Computed values

We ran Boltzmann equation in r²SCAN on chalcopyrite BeGeN2 (temperature: 300) and found that its orientation-averaged phonon thermal conductivity at room temperature from r²SCAN Boltzmann transport calculations is 78.85 W/(m K), its r2SCAN phonon thermal conductivity κ_ph in the direction of poorest heat conduction at room temperature is 74.2 W/(m K), its κ_L anisotropy (max/min) at room temperature from the r²SCAN phonon BTE is 1.19, its average phonon linewidth-to-frequency ratio at room temperature from the Boltzmann transport equation with r2SCAN is 0.23 % and its coherence fraction κ_C/(κ_P + κ_C) at room temperature from r2SCAN BTE calculations is 0.39 %.
We ran Boltzmann equation in r²SCAN on PtSe (space group P42/m) (temperature: 300) and found that its orientation-averaged phonon thermal conductivity at room temperature from r²SCAN Boltzmann transport calculations is 16.94 W/(m K), its lowest directional κ_L at room temperature (r2SCAN, phonon BTE) is 14.56 W/(m K), its κ_L anisotropy (max/min) at room temperature from the r²SCAN phonon BTE is 1.24, its mean relative phonon linewidth at room temperature (r2SCAN) is 0.4 % and its coherence fraction κ_C/(κ_P + κ_C) at room temperature from r2SCAN BTE calculations is 0.72 %.